Calculated properties

Compound & Symmetry & Theory & Result \\
\hline
TiNbC2 & Pmm2 & MACE-MPA-0 (machine-learned potential) & formation energy -0.24 eV/atom \\
Al5MoO9 & P-3, #147 & DFT-r2SCAN & shear modulus 150 GPa; Young's modulus 375 GPa \\
Ti3Ni2Ga4 & C2/m, #12 & DFT-r2SCAN & magnetisation 0.17 T; spin polarisation at Fermi level -19 % \\
Ba3Gd2IrO9 & P-3m1, #164 & DFT-r2SCAN & field gradient Vzz (Gd) -0.42 ×10²¹ V/m²; field gradient's asymmetry (Gd) 0.00; quadrupole coupling size (Gd) 12.8 MHz; highest NQR line (Gd) 6.42 MHz \\
Y3Mg4Ag & P4/mmm & DFT-r2SCAN & absorption of a small sphere in water (400 to 700 nm) 22 μm²/μm³; absorption of a small sphere in water (700 to 1350 nm) 4.9 μm²/μm³ \\
TaRh3Ga2 & P4/mmm, #123 & DFT-r2SCAN & reflectance (450 nm) 49 %; reflectance (550 nm) 57 %; reflectance (633 nm) 56 %; reflectance (650 nm) 55 % \\
AuInTe2 & I-42m, #121 & r2SCAN + spin-orbit coupling & undoped Seebeck coefficient (a, 900 K) -380 μV/K; undoped Seebeck coefficient (c, 900 K) -464 μV/K \\
B2 TiBe & - & HSE06 + spin-orbit coupling & undoped conductivity over relaxation time (300 K) 140 ×10¹⁸ per Ω m s; undoped conductivity over relaxation time (600 K) 140 ×10¹⁸ per Ω m s; undoped conductivity over relaxation time (900 K) 150 ×10¹⁸ per Ω m s \\
Sr2Ni3CuSi2 & P3m1, #156 & DFT-r2SCAN & elastic constant (C11) 198 GPa; elastic constant (C12) 71.4 GPa; elastic constant (C13) 26.4 GPa; elastic constant (C33) 131 GPa; elastic constant (C44) 18.3 GPa; elastic constant (C14) 0.0 GPa \\
ZrNbMoIr & F-43m & DFT-r2SCAN & formation energy -0.49 eV/atom \\
Ra(OH)Cl·2H2O & P4/nmm & DFT-HSE06 & calculated least direct gap 6.34 eV; calculated band gap with spin-orbit coupling 6.33 eV; calculated least direct gap with spin-orbit coupling 6.33 eV \\
Th3P4-type Th3As4 & - & DFT-r2SCAN & formation energy -1.56 eV/atom \\